Simulation summary

When Hg3(SeO4)(TeO3)2 (P21) is calculated with r²SCAN+rVV10, the elastic shear modulus is 16.8 GPa, the Young's modulus is 46.3 GPa, the Poisson ratio (ν) is 0.38, the ρ is 7.60 g/cm^3, the modulus of hydrostatic compression is 60.0 GPa and the AU is 0.32.
When orthorhombic TiCr4La4BaO15 (#65) is calculated with r²SCAN+U, the elastic shear modulus is 116 GPa, the Young's modulus is 289 GPa, the Poisson ratio (ν) is 0.25, the ρ is 6.65 g/cm^3, the modulus of hydrostatic compression is 194 GPa and the AU is 0.05.
We ran r2SCAN on tetragonal PtCaBa (#129) and found that its elastic shear modulus is 11.3 GPa, its Young's modulus is 30.8 GPa, its Poisson ratio (ν) is 0.36, its ρ is 6.58 g/cm^3, its modulus of hydrostatic compression is 36.2 GPa and its AU is 0.95.
When rhombohedral Ir3FeY2 (#166) is calculated with r2SCAN, the elastic shear modulus is 73.6 GPa, the Young's modulus is 194 GPa, the Poisson ratio (ν) is 0.32, the ρ is 12.8 g/cm^3, the modulus of hydrostatic compression is 178 GPa and the AU is 0.51.
We ran r2SCAN on rhombohedral RhRu2Zr4 (#166) and found that its elastic shear modulus is 51.3 GPa, its Young's modulus is 139 GPa, its Poisson ratio (ν) is 0.35, its ρ is 8.24 g/cm^3, its modulus of hydrostatic compression is 154 GPa and its AU is 1.4.
When hexagonal GaHf4AsN2 (#187) is calculated with r2SCAN, the elastic shear modulus is 109 GPa, the Young's modulus is 270 GPa, the Poisson ratio (ν) is 0.24, the ρ is 12 g/cm^3, the modulus of hydrostatic compression is 175 GPa and the AU is 0.21.
We ran r2SCAN on tetragonal Ru2NiYC (#123) and found that its elastic shear modulus is 99.9 GPa, its Young's modulus is 259 GPa, its Poisson ratio (ν) is 0.29, its ρ is 8.86 g/cm^3, its modulus of hydrostatic compression is 207 GPa and its AU is 0.13.
We ran r2SCAN on CuPdF4 (Pc) and found that its elastic shear modulus is 23.9 GPa, its Young's modulus is 65.3 GPa, its Poisson ratio (ν) is 0.37, its ρ is 5.40 g/cm^3, its modulus of hydrostatic compression is 78.5 GPa and its AU is 1.7.
We ran r2SCAN on rhombohedral VTiMgB2N2 (#160) and found that its elastic shear modulus is 187 GPa and its Young's modulus is 443 GPa.
We ran r2SCAN on hexagonal OsRu3 (#194) and found that its elastic shear modulus is 226 GPa and its Young's modulus is 561 GPa.
We ran r2SCAN on tetragonal Al5Ni2Mn (#139) and found that its elastic shear modulus is 78.9 GPa, its Young's modulus is 196 GPa, its Poisson ratio (ν) is 0.24, its ρ is 4.84 g/cm^3, its modulus of hydrostatic compression is 128 GPa and its AU is 0.67.
When Mg2NbN3 (Cmme) is calculated with r2SCAN, the elastic shear modulus is 78 GPa and the Young's modulus is 201 GPa.
We ran r²SCAN+rVV10 on triclinic PtC8H12S4 (#2) and found that its elastic shear modulus is 5.3 GPa, its Young's modulus is 13.9 GPa, its Poisson ratio (ν) is 0.31, its ρ is 2.57 g/cm^3, its modulus of hydrostatic compression is 11.5 GPa and its AU is 7.0.
When tetragonal V2Ni2SrO8 (#110) is calculated with r²SCAN+U, the elastic shear modulus is 51.5 GPa, the Young's modulus is 132 GPa, the Poisson ratio (ν) is 0.28, the ρ is 4.67 g/cm^3, the modulus of hydrostatic compression is 99.0 GPa and the AU is 0.03.
When filled skutterudite Co4YbP12 is calculated with r2SCAN, the elastic shear modulus is 113 GPa, the Young's modulus is 271 GPa, the Poisson ratio (ν) is 0.20, the ρ is 5.55 g/cm^3, the modulus of hydrostatic compression is 149 GPa and the AU is 0.04.
When hexagonal Au5Ag (#189) is calculated with r2SCAN, the elastic shear modulus is 26.0 GPa, the Young's modulus is 73.4 GPa, the Poisson ratio (ν) is 0.41, the ρ is 17.3 g/cm^3, the modulus of hydrostatic compression is 143 GPa and the AU is 0.36.
We ran r²SCAN+rVV10 on orthorhombic BaTeS3 (#62) and found that its elastic shear modulus is 17 GPa and its Young's modulus is 44 GPa.
We ran r²SCAN+U on gammaII-FeLi2SiO4 and found that its elastic shear modulus is 46.1 GPa, its Young's modulus is 118 GPa, its Poisson ratio (ν) is 0.28, its ρ is 3.21 g/cm^3, its modulus of hydrostatic compression is 79.7 GPa and its AU is 0.59.
When double perovskite IrMgCa2O6 is calculated with r2SCAN, the elastic shear modulus is 78.4 GPa, the Young's modulus is 200 GPa, the Poisson ratio (ν) is 0.27, the ρ is 5.69 g/cm^3, the modulus of hydrostatic compression is 148 GPa and the AU is 0.07.
When tetragonal Cu12Y (#139) is calculated with r2SCAN, the elastic shear modulus is 49.8 GPa, the Young's modulus is 134 GPa, the Poisson ratio (ν) is 0.34, the ρ is 8.43 g/cm^3, the modulus of hydrostatic compression is 139 GPa and the AU is 0.49.
When rhombohedral GaCrB2O6 (#148) is calculated with r²SCAN+U, the elastic shear modulus is 122 GPa and the Young's modulus is 308 GPa.
We ran r2SCAN on Ru2TaSi (I4/mmm) and found that its elastic shear modulus is 92.8 GPa, its Young's modulus is 250 GPa, its Poisson ratio (ν) is 0.35, its ρ is 12 g/cm^3, its modulus of hydrostatic compression is 275 GPa and its AU is 1.6.
When Nb2Ru3Pd3 (Pmmm) is calculated with r2SCAN, the elastic shear modulus is 129 GPa, the Young's modulus is 331 GPa, the Poisson ratio (ν) is 0.28, the ρ is 11.3 g/cm^3, the modulus of hydrostatic compression is 253 GPa and the AU is 0.55.
When monoclinic Bi2Y4AsSe (#10) is calculated with r²SCAN+rVV10, the elastic shear modulus is 45.3 GPa, the Young's modulus is 112 GPa, the Poisson ratio (ν) is 0.24, the ρ is 7.01 g/cm^3, the modulus of hydrostatic compression is 71.2 GPa and the AU is 0.88.
We ran r2SCAN on HfTa6Sn6 (P6/mmm) and found that its elastic shear modulus is 85.7 GPa, its Young's modulus is 211 GPa, its Poisson ratio (ν) is 0.23, its ρ is 12.2 g/cm^3, its modulus of hydrostatic compression is 128 GPa and its AU is 0.13.
When tetragonal ZnNi2Ge (#123) is calculated with r2SCAN, the elastic shear modulus is 43.3 GPa, the Young's modulus is 120 GPa, the Poisson ratio (ν) is 0.38, the ρ is 8.95 g/cm^3, the modulus of hydrostatic compression is 174 GPa and the AU is 6.3.
When monoclinic SnAg2BaSe2S2 (#5) is calculated with r²SCAN+rVV10, the elastic shear modulus is 16.2 GPa, the Young's modulus is 42.7 GPa, the Poisson ratio (ν) is 0.32, the ρ is 5.49 g/cm^3, the modulus of hydrostatic compression is 37.4 GPa and the AU is 0.48.
We ran r2SCAN on triclinic Ti11Sc4MgN17 (#1) and found that its elastic shear modulus is 183 GPa and its Young's modulus is 440 GPa.
We ran r2SCAN on RaAu2SnS4 (I222) and found that its elastic shear modulus is 10.8 GPa and its Young's modulus is 29.1 GPa.
We ran r2SCAN on orthorhombic Rh5NiTi2 (#55) and found that its elastic shear modulus is 129 GPa, its Young's modulus is 330 GPa, its Poisson ratio (ν) is 0.28, its ρ is 10.2 g/cm^3, its modulus of hydrostatic compression is 246 GPa and its AU is 0.52.
When monoclinic GeIrS4 (#12) is calculated with r²SCAN+rVV10, the elastic shear modulus is 20.7 GPa, the Young's modulus is 55.1 GPa, the Poisson ratio (ν) is 0.33, the ρ is 5.75 g/cm^3, the modulus of hydrostatic compression is 42.3 GPa and the AU is 16.
We ran r2SCAN on InZr2C MAX phase and found that its elastic shear modulus is 88.9 GPa, its Young's modulus is 216 GPa, its Poisson ratio (ν) is 0.22, its ρ is 6.98 g/cm^3, its modulus of hydrostatic compression is 126 GPa and its AU is 0.06. Measurements on InZr2C (P63/mmc) find a density of 7.1 g/cm³ and a bulk modulus of 127 GPa (MAX phase).